Computed values

Q: What does r2SCAN meta-GGA give for dimagnesium cobalt pentahydride in P4/nmm?
A: The unit-cell volume is 127.5 Å³ and the number of formula units Z is 2.

Q: What does MS2 give for calcium magnesium dioxide in P4/nmm?
A: The unit cell volume (Z = 2) is 101.6 Å³.

Task: estimate the HSE06 hybrid DFT result for BaSrCa2Si2 in Pmn21.
Answer: cell volume 381.6 Å³ and number of formula units Z 2

Task: estimate the r2SCAN meta-GGA result for RbZnAl2P3 in P42/mmc.
Answer: unit cell volume (14 atoms) 312.5 Å³ and volume per atom 22.32 Å³

Task: estimate the r2SCAN+U result for Ruddlesden–Popper Sr3V2O7.
Answer: unit cell volume (Z = 2) 302.4 Å³

Task: estimate the PET-OMat-S (machine-learned potential) result for AlBAsSb in Pmm2.
Answer: unit cell volume (Z = 1) 85.12 Å³ and volume per atom 21.28 Å³

Q: What does DFT (PBEsol) give for rhombohedral germanium(II) selenide?
A: The unit cell volume (hexagonal axes, Z = 3) is 130.4 Å³.

Q: What does DFT (PBEsol) give for MoSi2-type Ti2Zn in I4/mmm?
A: The cell volume is 93.94 Å³ and the number of formula units Z is 2.

Q: What does MACE-MPA-0 (machine-learned potential) give for Cs2Na2Sb2O5 in Cm?
A: The unit cell volume (22 atoms) is 565.4 Å³.

Task: estimate the PET-MAD-S 1.6 (machine-learned potential) result for Ba2Au2Sn in C2/m.
Answer: unit-cell volume (Z = 2) 303.8 Å³ and volume per atom 30.38 Å³

Q: What does r2SCAN meta-GGA give for Rb2Mg2PSb in P4mm?
A: The cell volume V is 182.3 Å³ and the number of formula units Z is 1.

Q: What does mBEEF give for Mg4TaNbN6 in C2?
A: The unit cell volume is 246.4 Å³, the number of atoms in the cell is 24 and the volume per atom is 10.26 Å³.